Calculated properties

* ScNiIn5 (space group P4/mmm): r²SCAN plasma frequency 5.13 eV, rms Fermi velocity 7.04 ×10⁵ m/s, resistivity times mean free path 13.9 ×10⁻¹⁶ Ω m², lowest plasma frequency 3.93 eV, highest plasma frequency 5.64 eV, resistivity times mean free path along best axis 11.8 ×10⁻¹⁶ Ω m²
* TiCo2Ga5 (space group I4/mmm): r²SCAN plasma frequency 3.01 eV, rms Fermi velocity 3.16 ×10⁵ m/s, resistivity times mean free path 19.2 ×10⁻¹⁶ Ω m², lowest plasma frequency 2.41 eV, highest plasma frequency 3.27 eV, resistivity times mean free path along best axis 16.4 ×10⁻¹⁶ Ω m²
* orthorhombic AuCSc₃ (space group Imma): r²SCAN plasma frequency 2.27 eV, rms Fermi velocity 2.23 ×10⁵ m/s, resistivity times mean free path 25.6 ×10⁻¹⁶ Ω m², lowest plasma frequency 1.91 eV, highest plasma frequency 2.61 eV, resistivity times mean free path along best axis 20.6 ×10⁻¹⁶ Ω m²
* tetragonal PtRh₉V₂ (space group P4/mmm): r²SCAN plasma frequency 4.72 eV, rms Fermi velocity 3.70 ×10⁵ m/s, resistivity times mean free path 9.20 ×10⁻¹⁶ Ω m², lowest plasma frequency 3.87 eV, highest plasma frequency 5.09 eV, resistivity times mean free path along best axis 8.00 ×10⁻¹⁶ Ω m²
* tetragonal Bi₂O₆Pb (space group P4₂/mnm): r²SCAN plasma frequency 1.89 eV, rms Fermi velocity 2.59 ×10⁵ m/s, resistivity times mean free path 38.9 ×10⁻¹⁶ Ω m², lowest plasma frequency 1.64 eV, highest plasma frequency 2.00 eV, resistivity times mean free path along best axis 33.5 ×10⁻¹⁶ Ω m²
* monoclinic Ga₄Pt₃ (space group C2/m): r²SCAN plasma frequency 4.90 eV, rms Fermi velocity 6.81 ×10⁵ m/s, resistivity times mean free path 15.6 ×10⁻¹⁶ Ω m², lowest plasma frequency 3.77 eV, highest plasma frequency 5.93 eV, resistivity times mean free path along best axis 11.2 ×10⁻¹⁶ Ω m²
* monoclinic Ir₅Mn (space group Cm): r²SCAN plasma frequency 3.55 eV, rms Fermi velocity 2.67 ×10⁵ m/s, resistivity times mean free path 11.7 ×10⁻¹⁶ Ω m², lowest plasma frequency 2.62 eV, highest plasma frequency 4.61 eV, resistivity times mean free path along best axis 7.88 ×10⁻¹⁶ Ω m²
* monoclinic Co₂Te₆V (space group C2/m): r²SCAN+rVV10 plasma frequency 1.60 eV, rms Fermi velocity 2.50 ×10⁵ m/s, resistivity times mean free path 55.3 ×10⁻¹⁶ Ω m², lowest plasma frequency 1.46 eV, highest plasma frequency 1.79 eV, resistivity times mean free path along best axis 47.9 ×10⁻¹⁶ Ω m²
* monoclinic Ir₃PdSi₄ (space group Pm): r²SCAN plasma frequency 3.59 eV, rms Fermi velocity 6.01 ×10⁵ m/s, resistivity times mean free path 24.9 ×10⁻¹⁶ Ω m², lowest plasma frequency 1.77 eV, highest plasma frequency 5.52 eV, resistivity times mean free path along best axis 11.5 ×10⁻¹⁶ Ω m²
* tetragonal AlAsNi₄Pd (space group P4/mmm): r²SCAN plasma frequency 2.93 eV, rms Fermi velocity 5.39 ×10⁵ m/s, resistivity times mean free path 32.9 ×10⁻¹⁶ Ω m², lowest plasma frequency 2.74 eV, highest plasma frequency 3.27 eV, resistivity times mean free path along best axis 25.9 ×10⁻¹⁶ Ω m²
* La6Ni4RuAl3Sn (space group P-6m2): r²SCAN plasma frequency 2.15 eV, rms Fermi velocity 2.13 ×10⁵ m/s, resistivity times mean free path 25.3 ×10⁻¹⁶ Ω m², lowest plasma frequency 1.66 eV, highest plasma frequency 2.89 eV, resistivity times mean free path along best axis 14.3 ×10⁻¹⁶ Ω m²
* LaIrSiN (space group P4/nmm): r²SCAN plasma frequency 3.84 eV, rms Fermi velocity 6.01 ×10⁵ m/s, resistivity times mean free path 20.3 ×10⁻¹⁶ Ω m², lowest plasma frequency 3.76 eV, highest plasma frequency 4.01 eV, resistivity times mean free path along best axis 20.1 ×10⁻¹⁶ Ω m²